At the PBEsol level, Co8 Pd3 (space group C2/m) (remark: another spin order may be lower) shows a total spin moment per formula unit of 14.75 μB. At the r2SCAN+rVV10 level, CsNi10Sn2Te4 (space group P4/mmm) (remark: the magnetic order is undecided) shows a total spin moment per formula unit of 0.96 μB. According to r2SCAN, tin(II) tungstate (SnWO4) (space group Cmmm) has a total spin moment per formula unit of 0.00 μB. At the r2SCAN level, LiLu2Os (space group Fm-3m) shows a total spin moment per formula unit of 0.00 μB.